1. KMn3O6 (Cm): r2SCAN+U density ρ 3.53 g/cm^3, energy above the convex hull of competing phases 7 meV atom⁻¹
2. AsKTe$_2$ (C2/c): r²SCAN density ρ 3.90 g/cm^3, energy above the convex hull of competing phases 41 meV atom⁻¹, cohesive energy (E$_{coh}$) 2.57 eV atom⁻¹
3. CoNi$_3$P$_2$Zn$_2$ (Pm): r²SCAN density ρ 7.34 g/cm^3, cohesive energy (E$_{coh}$) 3.86 eV atom⁻¹, DOS(E$_F$) 0.46 per eV per atom
4. K3SiF7 (P4/mbm): r²SCAN density ρ 2.88 g/cm^3, energy above the convex hull of competing phases 0 meV atom⁻¹, cohesive energy (E$_{coh}$) 4.54 eV atom⁻¹
5. GeLi$_2$O$_6$W (R3): r²SCAN density ρ 5.93 g/cm^3, cohesive energy (E$_{coh}$) 5.37 eV atom⁻¹
6. BiLaLiSb (I4/mmm): r2SCAN+rVV10 density ρ 7.22 g/cm^3, energy above the convex hull of competing phases 9 meV atom⁻¹, cohesive energy (E$_{coh}$) 3.80 eV atom⁻¹, DOS(E$_F$) 0.17 per eV per atom
7. In$_5$Pt$_2$ (Cmcm): PBE density ρ 9.80 g/cm^3, energy above the convex hull of competing phases 24 meV atom⁻¹, cohesive energy (E$_{coh}$) 3.62 eV atom⁻¹, DOS(E$_F$) 0.36 per eV per atom
8. HgNa$_2$S$_4$Sn (Pc): r2SCAN+rVV10 density ρ 3.83 g/cm^3, cohesive energy (E$_{coh}$) 3.13 eV atom⁻¹